First-principles data

At the DFT-r2SCAN level, Y5Pt2Bi in I4/mcm shows a volume of the conventional unit cell of 839.7 Å³ and a number of formula units Z of 4.